Computed values

Within SCAN, SrCO3 [#160] is found to have a cell volume V (hexagonal axes, 15 atoms) of 190.0 Å³ and a volume per atom of 12.66 Å³. BiCd2ZrO6 [#146] was studied in r2SCAN, where its cell volume V (hexagonal axes, 30 atoms) equals 412.5 Å³. TiSi [#65] was studied in PBEsol, where its cell volume V (4 atoms) equals 56.61 Å³. LuNbO4 [#115] was studied in SevenNet-0 (machine-learned potential), where its cell volume V (6 atoms) equals 67.27 Å³. CuMgAs [P4/nmm] was studied in PET-MAD-S 1.6 (machine-learned potential), where its cell volume V (Z = 2) equals 103.0 Å³ and its volume per atom equals 17.16 Å³. Hf3N4 [#227] was studied in PET-MAD-S 1.6 (machine-learned potential), where its cell volume V (56 atoms) equals 732.6 Å³. Pd12AlCd3 [#229] was studied in r2SCAN, where its cell volume V equals 499.7 Å³ and its number of atoms in the cell equals 32. Fe4Ni2GaPb [#115] was studied in PBEsol, where its cell volume V (Z = 1) equals 100.1 Å³. K2SrNb5SbCl18 [#1] was studied in HSE06, where its cell volume V equals 766.0 Å³ and its number of atoms in the cell equals 27. Na4KH5 [#166] was studied in PBEsol, where its cell volume V (hexagonal axes) equals 456.6 Å³ and its number of formula units Z equals 3. PbPdPaSe3 [#11] was studied in r2SCAN+rVV10, where its cell volume V equals 313.1 Å³ and its number of formula units Z equals 2. Within r2SCAN+rVV10, LaThPN4 [Pm] is found to have a cell volume V (Z = 2) of 199.5 Å³ and a volume per atom of 14.25 Å³. Within r2SCAN, WAlO4 [C2/m] is found to have a cell volume V of 237.5 Å³ and a number of atoms in the cell of 24. Within HSE06, MoGa [#63] is found to have a cell volume V (8 atoms) of 119.5 Å³ and a volume per atom of 14.94 Å³. BeAg2GeSe4 [#40] was studied in MACE-MPA-0 (machine-learned potential), where its cell volume V equals 772.8 Å³ and its number of atoms in the cell equals 32. Within PBEsol, AlHfCN [#160] is found to have a cell volume V (hexagonal axes, Z = 3) of 127.5 Å³. Within r2SCAN+rVV10, CH [P-3m1] is found to have a cell volume V of 25.48 Å³ and a number of atoms in the cell of 4. Within vdW-DF-cx, barite-type BaCrO4 is found to have a cell volume V of 362.4 Å³ and a number of atoms in the cell of 24. Within MACE-MPA-0 (machine-learned potential), CdHg4S4Se [Imm2] is found to have a cell volume V of 554.5 Å³, a number of formula units Z of 2 and a volume per atom of 27.72 Å³. Within r2SCAN+rVV10, CrTi3Se6S2 [#12] is found to have a cell volume V (Z = 2) of 502.8 Å³ and a volume per atom of 20.95 Å³. Within PBE+D3(BJ), AgSbBr4 [#10] is found to have a cell volume V of 180.5 Å³ and a number of atoms in the cell of 6. ScHf2N3 [#164] was studied in r2SCAN, where its cell volume V (Z = 1) equals 68.94 Å³ and its volume per atom equals 11.49 Å³. IrCuO4 [#109] was studied in r2SCAN, where its cell volume V (Z = 4) equals 243.2 Å³ and its volume per atom equals 10.13 Å³. In2SiO [#166] was studied in LDA, where its cell volume V (hexagonal axes, 24 atoms) equals 444.5 Å³.